Computed values

Formula & Symmetry & Case & experiment & Theory & Remark & Result \\
\hline
double perovskite Ba2MgWO6 & Fm-3m & - & - & derived from HSE06, and from the study of self-trapping (r2SCAN, with the carrier's self-interaction removed), with any spin-orbit correction & - & theoretical band gap (including any spin-orbit correction) minus the self-trapped electron level depth 3.14 eV \\
rhombohedral BaSrO$_{2}$ & R-3m & substitutional K on the Ba site (K$_{\mathrm{Ba}}$), in the growth that favours it most & - & r2SCAN with HSE06 band edges & further charges may be stable & formation energy E$_{f}$ of the defect with charge +1 for a Fermi level at the top of the valence band 1.12 eV \\
Sc3Te & P4/mmm & - & - & DFT-r2SCAN & - & ρλ product along the least favorable axis 23.9 ×10⁻¹⁶ Ω m²; spin polarisation of the current 9 % \\
triclinic Ag$_{6}$CoF$_{12}$ & P-1 & - & - & r2SCAN+U & - & compression modulus 68 GPa \\
scheelite LaNbO$_{4}$ & - & - & - & DFT-r2SCAN & elastically unstable & second-order elastic constant C$_{11}$ 194 GPa; second-order elastic constant C$_{12}$ 121 GPa; second-order elastic constant C$_{13}$ 72.6 GPa; second-order elastic constant C$_{33}$ 165 GPa; second-order elastic constant C$_{44}$ 36.3 GPa; second-order elastic constant C$_{66}$ 37.3 GPa \\
monoclinic Ga$_{2}$O$_{3}$ & - & complex formed by substitutional In on the Ga site and substitutional Ca on the Ga site (In$_{\mathrm{Ga}}$–Ca$_{\mathrm{Ga}}$) & - & DFT-HSE06 & shallow levels aren't counted & highest stable charge state 1 e; most negative thermodynamically stable charge state -1 e \\
wurtzite GaSb & - & - & - & the study of doping limits (r2SCAN+rVV10, against HSE06's band edges) & - & VBM-referenced Fermi energy at the hole-doping limit -0.99 eV; CBM energy minus n-type Fermi-level pinning energy -0.15 eV \\
trigonal VCrGeC & P-3m1 & - & - & DFT-r2SCAN & metallic, and in good metals electrons carry most of the heat & bulk/shear modulus ratio 1.69; speed of sound (longitudinal) 6.85 km s⁻¹; shear-wave speed c$_{s}$ 3.94 km s⁻¹; mean sound speed 4.38 km s⁻¹; Θ$_{D}$ 571 K; theoretical minimum κ$_{L}$ 1.6 W/(m K) \\
tetragonal BaSrMgZn & P4mm & - & - & DFT-r2SCAN & - & EFG V$_{zz}$ (Zn) 0.02 ×10²¹ V/m² \\
HgCdSe (Hg content 18.75%)/ZnTe, strained to CdSe (001) & - & - & - & HSE06+SOC & - & conduction band offset ΔE$_{c}$ (positive if lower in Hg$_{0.1875}$Cd$_{0.8125}$Se) 1.56 eV; valence band offset ΔE$_{v}$ (positive if lower in ZnTe) -0.647 eV; theoretical bandgap of Hg$_{0.1875}$Cd$_{0.8125}$Se 1.04 eV; theoretical bandgap of ZnTe 1.95 eV \\
hexagonal Hf$_{6}$FeIn$_{2}$ & P-62m & - & - & DFT-r2SCAN & - & volume 20.9 A^3/atom \\
rhombohedral NaZnHSe & R-3m & - & - & DFT-r2SCAN & - & average self-force constant of Na 26 N/m; average self-force constant of Zn 117 N/m; average self-force constant of H 68 N/m; average self-force constant of Se 111 N/m \\
monoclinic Cs$_{2}$InGaTeS$_{3}$ & C2/c & - & - & r2SCAN+rVV10 & - & density 4.24 g/cm^3; decomposition energy ΔE$_{d}$ (compound minus competing phases) 15 meV atom⁻¹; E$_{coh}$ 3.53 eV per atom \\
monoclinic Ba$_{2}$GeP$_{2}$ & P2$_{1}$/c & substitutional S on the P site (S$_{\mathrm{P}}$), site 4e at 0.24 0.6 0.66 & - & DD-RSH-CAM & further charges may be stable & trap level E$_{t}$ − E$_{v}$ (+/-) 0.90 eV; trap depth E$_{c}$ − E$_{t}$ (+/-) 0.12 eV \\
monoclinic Ag$_{2}$NbSbO$_{6}$ & C2/m & - & - & SCAN & - & formation energy from the elements -1.57 eV per atom \\
rhombohedral MoSiP$_{3}$O$_{11}$ & R-3c & at 600 K & - & r2SCAN+U & - & force from third-order IFCs as % of that from second-order IFCs at classical thermal displacements 19; four-phonon scattering as a percentage of all scattering of heat-carrying phonons 29; Wigner coherence term as a percentage of total κ$_{L}$ 35 \\
monoclinic Sn$_{2}$O(C$_{4}$O$_{4}$)·H$_{2}$O & C2/m & - & - & r2SCAN+rVV10 shifted to the HSE06 gap & - & refractive index along the a axis at 589 nm 1.89; n(589 nm, E ⊥ ab) 2.25; n$_{b}$(589 nm) 2.32 \\
Ca2Pd3CuSn4 & P-4m2 & - & - & DFT-r2SCAN & - & density of states at the Fermi energy 0.41 per eV per atom \\
monoclinic In$_{2}$AlCrSe$_{6}$ & C2/c & - & - & DFT-r2SCAN & - & E$_{hull}$ 78 meV atom⁻¹; E$_{coh}$ 3.45 eV per atom; density 5.33 g/cm^3 \\
InP & - & - & band gap = 1.42 eV & r2SCANh & - & theoretical band gap E$_{g}$ 1.52 eV \\
rhombohedral Mg$_{2}$Co$_{3}$Si & R-3m & - & - & DFT-r2SCAN & metallic, and in good metals electrons carry most of the heat & bulk/shear modulus ratio 1.68; speed of sound (longitudinal) 6.61 km s⁻¹; shear-wave speed c$_{s}$ 3.81 km s⁻¹; mean sound speed 4.23 km s⁻¹; Θ$_{D}$ 533 K; theoretical minimum κ$_{L}$ 1.4 W/(m K) \\
Nd2CdGe2 & P4/mbm & (201) surface, ending in Ge over Nd & - & DFT-r2SCAN & - & E$_{vac}$ − E$_{F}$ 3.61 eV \\
tetragonal Cd$_{2}$PbZnSe$_{4}$ & I-42m & - & - & PBEsol+U & - & hole effective mass m$_{h}$* harmonically averaged over directions 0.547 m₀ \\
perovskite CaTcO$_{3}$ & - & - & - & DFT-r2SCAN & - & E$_{hull}$ 0.0 meV atom⁻¹; E$_{coh}$ 5.81 eV per atom; density 5.33 g/cm^3 \\
tetragonal La$_{2}$Ir$_{4}$AuGe$_{3}$ & P-4m2 & - & - & DFT-r2SCAN & - & unscreened Drude plasma frequency ħω_p 3.24 eV; unscreened plasma energy (minimum over polarisation directions) 1.85 eV; lowest-energy plasmon 14.36 eV; plasmonic figure of merit −ε′/ε″ at 633 nm 0.01; solar absorptivity of the opaque material 45 %; visible light transmission (VLT) through a 10 nm film 26 % \\
orthorhombic NaTl$_{2}$AgSe$_{2}$ & Ibam & - & - & r2SCAN+rVV10 & - & nearest-neighbour bond length d(Ag–Se) 2.77 Å; nearest-neighbour bond length d(Na–Se) 2.86 Å; nearest-neighbour bond length d(Tl–Se) 3.22 Å \\
rhombohedral CrMoF$_{6}$ & R-3 & - & - & r2SCAN+U and HSE06 & - & ε$_{s}$ 5.1 \\
orthorhombic CoCrO$_{4}$ & Cmcm & - & - & r2SCAN+U & - & second-order elastic constant C$_{44}$ 49.9 GPa; second-order elastic constant C$_{55}$ 49.3 GPa; second-order elastic constant C$_{66}$ 42.5 GPa \\
cubic Ra$_{2}$SrRuO$_{6}$ & Fm-3m & - & - & DFT-r2SCAN & - & DOS at the Fermi level (SOC included) 0.54 per eV per atom \\
orthorhombic Cl & Cmce & - & - & GW (G0W0@HSE06) & - & theoretical band gap E$_{g}$ 7.02 eV \\
Co21Ga2B6 & Fm-3m & - & - & DFT-r2SCAN & - & formation energy from the elements -0.11 eV per atom \\
hexagonal Y$_{3}$Co$_{4}$Al$_{12}$ & P6$_{3}$/mmc & - & - & DFT-r2SCAN & - & second-order elastic constant C$_{11}$ 260 GPa; second-order elastic constant C$_{12}$ 63.0 GPa; second-order elastic constant C$_{13}$ 48.5 GPa; second-order elastic constant C$_{33}$ 254 GPa; second-order elastic constant C$_{44}$ 92.8 GPa \\